formula; symmetry; theory; result
Y3Ru2Ga4; C2/m, monoclinic; r2SCAN; "plasma energy 2.51 eV; r.m.s. Fermi speed 3.11 ×10⁵ m/s; ρ·λ 26.3 ×10⁻¹⁶ Ω m²; lowest plasma frequency ωp 2.03 eV; ωp,max 2.84 eV; ρλ along the most favorable axis 22.2 ×10⁻¹⁶ Ω m²"
Ta5NbMo4; P4/mmm; r2SCAN; "plasma energy 6.69 eV; r.m.s. Fermi speed 5.82 ×10⁵ m/s; ρ·λ 7.18 ×10⁻¹⁶ Ω m²; lowest plasma frequency ωp 5.30 eV; ωp,max 7.29 eV; ρλ along the most favorable axis 6.01 ×10⁻¹⁶ Ω m²"
Li8GdO6; R-3, rhombohedral; r2SCAN; "plasma energy 1.14 eV; r.m.s. Fermi speed 0.91 ×10⁵ m/s; ρ·λ 38.4 ×10⁻¹⁶ Ω m²; lowest plasma frequency ωp 1.06 eV; ωp,max 1.29 eV; ρλ along the most favorable axis 31.7 ×10⁻¹⁶ Ω m²"
Cu2RhF6; Pnnm, orthorhombic; r2SCAN+U; "plasma energy 0.50 eV; r.m.s. Fermi speed 0.65 ×10⁵ m/s; ρ·λ 146 ×10⁻¹⁶ Ω m²; lowest plasma frequency ωp 0.28 eV; ωp,max 0.72 eV; ρλ along the most favorable axis 83.0 ×10⁻¹⁶ Ω m²"
Sc3Se; Pnma; r2SCAN; "plasma energy 0.79 eV; r.m.s. Fermi speed 1.43 ×10⁵ m/s; ρ·λ 124 ×10⁻¹⁶ Ω m²; lowest plasma frequency ωp 0.54 eV; ωp,max 0.92 eV; ρλ along the most favorable axis 95.5 ×10⁻¹⁶ Ω m²"
LiZn5F12; Cmmm, orthorhombic; r2SCAN; "plasma energy 1.17 eV; r.m.s. Fermi speed 1.33 ×10⁵ m/s; ρ·λ 55.8 ×10⁻¹⁶ Ω m²; lowest plasma frequency ωp 0.32 eV; ωp,max 1.87 eV; ρλ along the most favorable axis 23.9 ×10⁻¹⁶ Ω m²"
LuRhIn5; P4/mmm; r2SCAN; "plasma energy 5.02 eV; r.m.s. Fermi speed 8.27 ×10⁵ m/s; ρ·λ 17.0 ×10⁻¹⁶ Ω m²; lowest plasma frequency ωp 4.15 eV; ωp,max 5.40 eV; ρλ along the most favorable axis 15.1 ×10⁻¹⁶ Ω m²"
Sr2Au2Al; C2/m, monoclinic; r2SCAN; "plasma energy 2.93 eV; r.m.s. Fermi speed 3.61 ×10⁵ m/s; ρ·λ 23.5 ×10⁻¹⁶ Ω m²; lowest plasma frequency ωp 2.16 eV; ωp,max 3.52 eV; ρλ along the most favorable axis 17.5 ×10⁻¹⁶ Ω m²"
Cs3Ba2CeO6; C2/m, monoclinic; r2SCAN; "plasma energy 0.91 eV; r.m.s. Fermi speed 0.91 ×10⁵ m/s; ρ·λ 61.5 ×10⁻¹⁶ Ω m²; lowest plasma frequency ωp 0.59 eV; ωp,max 1.06 eV; ρλ along the most favorable axis 47.6 ×10⁻¹⁶ Ω m²"
ErPtSn; P-62m; r2SCAN; "plasma energy 3.08 eV; r.m.s. Fermi speed 5.17 ×10⁵ m/s; ρ·λ 27.9 ×10⁻¹⁶ Ω m²; lowest plasma frequency ωp 2.39 eV; ωp,max 4.13 eV; ρλ along the most favorable axis 15.1 ×10⁻¹⁶ Ω m²"
Ti3Pt3Al2; P6_3/mcm, hexagonal; r2SCAN; "plasma energy 2.72 eV; r.m.s. Fermi speed 3.10 ×10⁵ m/s; ρ·λ 24.0 ×10⁻¹⁶ Ω m²; lowest plasma frequency ωp 2.67 eV; ωp,max 2.81 eV; ρλ along the most favorable axis 16.0 ×10⁻¹⁶ Ω m²"
SrAg6Ga2; P4/mmm, tetragonal; r2SCAN; "plasma energy 5.56 eV; r.m.s. Fermi speed 7.90 ×10⁵ m/s; ρ·λ 13.2 ×10⁻¹⁶ Ω m²; lowest plasma frequency ωp 4.89 eV; ωp,max 5.86 eV; ρλ along the most favorable axis 11.6 ×10⁻¹⁶ Ω m²"
Ca2Pd5Ga5; Pmmm; r2SCAN; "plasma energy 4.69 eV; r.m.s. Fermi speed 6.37 ×10⁵ m/s; ρ·λ 15.7 ×10⁻¹⁶ Ω m²; lowest plasma frequency ωp 4.09 eV; ωp,max 5.41 eV; ρλ along the most favorable axis 12.9 ×10⁻¹⁶ Ω m²"
ordered Hf0.25Ti0.75Mn2; P3m1, trigonal; r2SCAN; "plasma energy 1.85 eV; r.m.s. Fermi speed 1.88 ×10⁵ m/s; ρ·λ 29.3 ×10⁻¹⁶ Ω m²; lowest plasma frequency ωp 1.49 eV; ωp,max 2.42 eV; ρλ along the most favorable axis 18.2 ×10⁻¹⁶ Ω m²"
Zr2Ni9In; P4/mmm, tetragonal; r2SCAN; "plasma energy 2.26 eV; r.m.s. Fermi speed 2.27 ×10⁵ m/s; ρ·λ 28.2 ×10⁻¹⁶ Ω m²; lowest plasma frequency ωp 2.08 eV; ωp,max 2.35 eV; ρλ along the most favorable axis 26.3 ×10⁻¹⁶ Ω m²"
SrZrTe4; Cmcm; r2SCAN+rVV10; "plasma energy 2.76 eV; r.m.s. Fermi speed 4.70 ×10⁵ m/s; ρ·λ 42.5 ×10⁻¹⁶ Ω m²; lowest plasma frequency ωp 0.99 eV; ωp,max 4.52 eV; ρλ along the most favorable axis 19.8 ×10⁻¹⁶ Ω m²"
Rh4Zn3Ge; P4/mmm, tetragonal; r2SCAN; "plasma energy 5.66 eV; r.m.s. Fermi speed 7.63 ×10⁵ m/s; ρ·λ 12.4 ×10⁻¹⁶ Ω m²; lowest plasma frequency ωp 5.46 eV; ωp,max 5.76 eV; ρλ along the most favorable axis 12.0 ×10⁻¹⁶ Ω m²"
Zr2MnIr; P4/mmm, tetragonal; r2SCAN; "plasma energy 3.38 eV; r.m.s. Fermi speed 3.58 ×10⁵ m/s; ρ·λ 16.5 ×10⁻¹⁶ Ω m²; lowest plasma frequency ωp 1.18 eV; ωp,max 4.05 eV; ρλ along the most favorable axis 11.6 ×10⁻¹⁶ Ω m²"
Mg2Cu; I4/mcm, tetragonal; r2SCAN; "plasma energy 6.98 eV; r.m.s. Fermi speed 10.1 ×10⁵ m/s; ρ·λ 10.8 ×10⁻¹⁶ Ω m²; lowest plasma frequency ωp 6.70 eV; ωp,max 7.12 eV; ρλ along the most favorable axis 10.5 ×10⁻¹⁶ Ω m²"
Sb3Te2S8; C2/m, monoclinic; r2SCAN+rVV10; "plasma energy 2.49 eV; r.m.s. Fermi speed 6.32 ×10⁵ m/s; ρ·λ 52.4 ×10⁻¹⁶ Ω m²; lowest plasma frequency ωp 0.50 eV; ωp,max 3.86 eV; ρλ along the most favorable axis 22.6 ×10⁻¹⁶ Ω m²"
La8Ga2Al; Immm, orthorhombic; r2SCAN; "plasma energy 2.39 eV; r.m.s. Fermi speed 2.42 ×10⁵ m/s; ρ·λ 22.8 ×10⁻¹⁶ Ω m²; lowest plasma frequency ωp 2.26 eV; ωp,max 2.50 eV; ρλ along the most favorable axis 21.9 ×10⁻¹⁶ Ω m²"
ordered VW0.2Mo0.8; P4/mmm, tetragonal; r2SCAN; "plasma energy 7.34 eV; r.m.s. Fermi speed 6.93 ×10⁵ m/s; ρ·λ 6.77 ×10⁻¹⁶ Ω m²; lowest plasma frequency ωp 6.77 eV; ωp,max 7.60 eV; ρλ along the most favorable axis 6.29 ×10⁻¹⁶ Ω m²"
Sr3Au4Sb2; C2/m, monoclinic; r2SCAN+rVV10; "plasma energy 3.30 eV; r.m.s. Fermi speed 6.89 ×10⁵ m/s; ρ·λ 33.1 ×10⁻¹⁶ Ω m²; lowest plasma frequency ωp 0.63 eV; ωp,max 4.26 eV; ρλ along the most favorable axis 20.9 ×10⁻¹⁶ Ω m²"
SrCoGe3; Cmmm; r2SCAN; "plasma energy 2.72 eV; r.m.s. Fermi speed 3.52 ×10⁵ m/s; ρ·λ 26.0 ×10⁻¹⁶ Ω m²; lowest plasma frequency ωp 1.82 eV; ωp,max 3.64 eV; ρλ along the most favorable axis 14.5 ×10⁻¹⁶ Ω m²"
La4NiZn; F-43m, cubic; r2SCAN; "plasma energy 1.41 eV; r.m.s. Fermi speed 1.64 ×10⁵ m/s; ρ·λ 43.7 ×10⁻¹⁶ Ω m²"
La2PdCuGe4; Amm2, orthorhombic; r2SCAN; "plasma energy 3.28 eV; r.m.s. Fermi speed 5.10 ×10⁵ m/s; ρ·λ 25.7 ×10⁻¹⁶ Ω m²; lowest plasma frequency ωp 2.58 eV; ωp,max 3.73 eV; ρλ along the most favorable axis 21.3 ×10⁻¹⁶ Ω m²"
Li5Hg4Pb; P4/mmm, tetragonal; r2SCAN; "plasma energy 7.17 eV; r.m.s. Fermi speed 11.0 ×10⁵ m/s; ρ·λ 11.1 ×10⁻¹⁶ Ω m²; lowest plasma frequency ωp 5.37 eV; ωp,max 7.92 eV; ρλ along the most favorable axis 9.36 ×10⁻¹⁶ Ω m²"
FeCo2NiN; P4/mmm, tetragonal; r2SCAN; "plasma energy 3.38 eV; r.m.s. Fermi speed 2.60 ×10⁵ m/s; ρ·λ 12.7 ×10⁻¹⁶ Ω m²; lowest plasma frequency ωp 3.37 eV; ωp,max 3.39 eV; ρλ along the most favorable axis 12.6 ×10⁻¹⁶ Ω m²"
MnFe2Sn3; Cmmm, orthorhombic; r2SCAN; "plasma energy 4.34 eV; r.m.s. Fermi speed 4.64 ×10⁵ m/s; ρ·λ 14.2 ×10⁻¹⁶ Ω m²; lowest plasma frequency ωp 4.01 eV; ωp,max 4.79 eV; ρλ along the most favorable axis 13.5 ×10⁻¹⁶ Ω m²"
LaAuSe; P4/nmm, tetragonal; r2SCAN+rVV10; "plasma energy 1.59 eV; r.m.s. Fermi speed 3.90 ×10⁵ m/s; ρ·λ 84.7 ×10⁻¹⁶ Ω m²; lowest plasma frequency ωp 0.91 eV; ωp,max 1.84 eV; ρλ along the most favorable axis 66.7 ×10⁻¹⁶ Ω m²"
Zr2TiNi2Pd2As4; Pm, monoclinic; r2SCAN; "plasma energy 0.91 eV; r.m.s. Fermi speed 2.15 ×10⁵ m/s; ρ·λ 134 ×10⁻¹⁶ Ω m²; lowest plasma frequency ωp 0.63 eV; ωp,max 1.13 eV; ρλ along the most favorable axis 85.2 ×10⁻¹⁶ Ω m²"
FeRu4Zn2Ge; P4/mmm, tetragonal; r2SCAN; "plasma energy 3.71 eV; r.m.s. Fermi speed 2.72 ×10⁵ m/s; ρ·λ 11.2 ×10⁻¹⁶ Ω m²; lowest plasma frequency ωp 3.35 eV; ωp,max 3.88 eV; ρλ along the most favorable axis 10.5 ×10⁻¹⁶ Ω m²"